Formula  Space group  Theory  Result
β-MgMoO4  C2/m  DFT (r2SCAN)  conduction-band density-of-states effective mass 4.3 m0; effective DOS N_c (T = 300 K) 2.3e+20 cm⁻³; energy separation to the next conduction band 0.04 eV; m_h 7.1 m0; hole density-of-states effective mass 8.0 m0; effective density of states for holes at T = 300 K 5.6e+20 cm⁻³
Cs4As3  Cmcm, orthorhombic  r²SCAN+rVV10  conduction-band density-of-states effective mass 4.2 m0; effective DOS N_c (T = 300 K) 2.2e+20 cm⁻³; CB1–CB2 separation within the CBM spin channel 0.00 eV; m_h 3.8 m0; hole density-of-states effective mass 5.1 m0; effective density of states for holes at T = 300 K 2.9e+20 cm⁻³
NaBiSi2O6  C2/c, monoclinic  DFT (r2SCAN)  conduction-band density-of-states effective mass 1.1 m0; effective DOS N_c (T = 300 K) 2.8e+19 cm⁻³; energy separation to the next conduction band 0.55 eV; m_h 4.5 m0; hole density-of-states effective mass 4.3 m0; effective density of states for holes at T = 300 K 2.2e+20 cm⁻³
Ba2Ag(PO4)2  C2/m, monoclinic  DFT (r2SCAN)  conduction-band density-of-states effective mass 6.3 m0; effective DOS N_c (T = 300 K) 4e+20 cm⁻³; CB1–CB2 separation within the CBM spin channel 3.23 eV; m_h 4.1 m0; hole density-of-states effective mass 6.0 m0; effective density of states for holes at T = 300 K 3.7e+20 cm⁻³